Simulation summary

Task: estimate the DFT (r2SCAN) result for La2RhPd3Sn2 (P3m1).
Answer: plasma frequency 4.60 eV, rms Fermi velocity 5.36 ×10⁵ m/s, resistivity times mean free path 13.6 ×10⁻¹⁶ Ω m², lowest plasma frequency 2.80 eV, highest plasma frequency 5.27 eV and resistivity times mean free path along best axis 10.8 ×10⁻¹⁶ Ω m²

Q: What does DFT (r2SCAN) give for Al2InPt8 (No. 12)?
A: The electrons per atom (filled shells, Al 3p) is 2.1 and the band centre from the Fermi level (filled shells, Al 3p) is -4.95 eV.

Q: What does hybrid DFT (HSE06) give for Cu4SeS3 (Pmn21)?
A: The calculated band gap is 0.0 eV.

Q: What does DFT (r2SCAN) give for Ca4Pt4Ge3 (C2/c)?
A: The resistivity times mean free path along worst axis is 67.9 ×10⁻¹⁶ Ω m².